DFT results

tetragonal ScHf4N4 (I4/m, tetragonal) | r²SCAN, from the optical spectrum | free-carrier plasma energy 4.25 eV
triclinic BaAg2SnTeS3 (P1, triclinic) | r²SCAN+rVV10 | highest phonon frequency ω_max 363 1/cm | highest zone-center longitudinal optical phonon frequency 363 1/cm | mean phonon frequency 138 1/cm | equivalent Debye temperature for the first phonon frequency moment 264 K | largest gap in the phonon spectrum 49 1/cm | zero-point vibrational energy (ZPVE) 25.6 meV atom⁻¹